1. braunite (Mn7SiO12): PBE+D3 (remark: D3 may have made this false; in its own antiferromagnetic order) total spin moment per formula unit 0.00 μB
2. perovskite-type RbNbO3 (Amm2): r2SCAN+rVV10 total magnetic moment 0.00 μB per formula unit
3. niobium rhodium boride (Nb2Rh2B3) (Pc, monoclinic): r2SCAN total spin moment per formula unit 0.00 μB
4. mercury vanadium oxide (HgV2O6) (I4/mmm, tetragonal): r2SCAN+U total magnetic moment 0.00 μB per formula unit
5. Mn3Co5 intermetallic (Pmm2, orthorhombic): r2SCAN (remark: another spin order may be lower) net moment m per formula unit 16.73 μ_B
6. Lu16V15SbO64 (I-4m2): r2SCAN total magnetic moment 0.00 μB per formula unit
7. RbTaO2(OH)2 (Pnma, orthorhombic): r2SCAN total magnetic moment 0.00 μB/formula unit
8. Tb5Se6 (C2/m): r2SCAN+rVV10 (remark: 4f moments left out) total spin moment 0.00 μB/formula unit
9. Hf3ZrO8 (P-1): r2SCAN net moment per formula unit 0.00 μB
10. Zn4PS2Br (I-4, tetragonal): r2SCAN total magnetic moment per formula unit 0.00 μB
11. V2Mo intermetallic (I4/mmm, tetragonal): r2SCAN total magnetic moment 0.00 μB per formula unit
12. zirconium telluride (ZrTe5) (Cmcm, orthorhombic): r2SCAN+D4 magnetic moment 0.00 μB/formula unit